Cu3Cd2Zn2Al3Te8Se2 in C2, interstitial H by the study of a defect (r²SCAN, against HSE06's band edges) -> ΔH_f of the defect at E_F = E_VBM + E_g/2 in its most favorable growth limit 1.76 eV
Sr3Ni4P4 in Immm by r2SCAN -> average Bader charge of Sr 1.36 e, average Bader charge of Ni -0.09 e, average Bader charge of P -0.92 e